DFT results

Compound	Space group	Case	Theory	Result
Ra₃CaN₂F₂	Cm	-	r2SCAN	formation energy from the elements -1.84 eV atom⁻¹
Na₆Ni₃MnSb₂O₁₂	P2	-	HSE06	largest sphere-integrated Mn moment magnitude 4.25 μ_B; largest sphere-integrated Ni moment magnitude 1.72 μ_B
Ca2SnS4	I-4	-	r2SCAN+rVV10	cell volume per atom 30.1 Å3/atom
BaLaAgS3	Pnma	(012) surface	r2SCAN+rVV10	surface energy γ 0.75 J m⁻²